MEAM (force field) run on Mn₂Fe₂Ni (I4mm, no. 107) finished: unit cell volume (10 atoms) = 119.2 Å³
HSE run on HgSc₄As₄Se (R3m, no. 160) finished: unit cell volume (hexagonal axes) = 857.4 Å³, number of formula units Z = 3
r²SCAN run on SrCmAtO₆ (P3̄1c, no. 163) finished: unit cell volume = 298.1 Å³, number of atoms in the cell = 18
DFT-LDA run on In3GaAs4 (P3m1) finished: unit cell volume = 210.2 Å³, number of formula units Z = 1
PET-OMAD-S (machine-learned potential) run on PdAu₂In (I4̄m2, no. 119) finished: unit cell volume = 135.7 Å³, number of formula units Z = 2
GGA-PBEsol run on HfZrGe₂O₈ (P2, no. 3) finished: unit cell volume = 149.3 Å³, number of formula units Z = 1
SevenNet-0 (machine-learned potential) run on CaZn₂SnSi (I4̄m2, no. 119) finished: unit cell volume (Z = 2) = 209.4 Å³
GGA-PBEsol run on La₂Y₄Li₅Au (I4/mmm, no. 139) finished: unit cell volume = 598.1 Å³, number of formula units Z = 2
HSE run on Be2CdSe3 (Fdd2) finished: unit cell volume (Z = 16) = 1957 Å³
EAM (force field) run on ZrCu₃ (P6₃/mmc, no. 194) finished: unit cell volume = 123.0 Å³, number of formula units Z = 2
MACE-MPA-0+D3(BJ) (machine-learned potential) run on ordered Hg₀.₂Zn₀.₈Te (Imm2, no. 44) finished: unit cell volume = 596.5 Å³, number of atoms in the cell = 20
r2SCAN+U run on ilmenite-type NiMnO₃ finished: unit cell volume (hexagonal axes, Z = 6) = 284.1 Å³
vdW-DF2 run on TaVW₂ (Fm3̄m, no. 225) finished: unit cell volume (Z = 4) = 269.3 Å³
EAM (force field) run on Fe₄Pd₅ (I4/mmm, no. 139) finished: unit cell volume (18 atoms) = 242.0 Å³
HSE run on Cd₂Ru₂O₇ (Fd3̄m, no. 227) finished: unit cell volume (Z = 8) = 1035 Å³
CHGNet 0.3.0 (machine-learned potential) run on silver (C2/m, no. 12) finished: unit cell volume = 35.97 Å³, number of atoms in the cell = 2, volume per atom = 17.98 Å³
r²SCAN run on silicon carbide (Pnnm, no. 58) finished: unit cell volume = 251.0 Å³, number of atoms in the cell = 24
r2SCAN+rVV10 run on C₁₀H₁₃ClO₂ (P2₁, no. 4) finished: unit cell volume = 465.9 Å³, number of atoms in the cell = 52
r²SCAN run on CdBe₇S₅Se₃ (P3m1, no. 156) finished: unit cell volume = 266.5 Å³, number of atoms in the cell = 16, volume per atom = 16.65 Å³
MACE-MPA-0 (machine-learned potential) run on Ca₂Hg₂Zn₃S₇ (Cm, no. 8) finished: unit cell volume (Z = 2) = 700.6 Å³
DFT-LDA run on graphite (carbon) (P6₃/mmc, no. 194) finished: unit cell volume (4 atoms) = 33.24 Å³
PET-OMat-S (machine-learned potential) run on Li5ReN4 (Pmmn) finished: unit cell volume = 219.6 Å³, number of atoms in the cell = 20, volume per atom = 10.98 Å³
r2SCAN+D3(BJ)-ATM+SOC run on Li₃MgPd₄Zn₄ (Cm, no. 8) finished: unit cell volume (24 atoms) = 332.2 Å³, volume per atom = 13.84 Å³
r²SCAN run on Sn3CSi6 (Cm) finished: unit cell volume = 434.8 Å³, number of formula units Z = 2, volume per atom = 21.74 Å³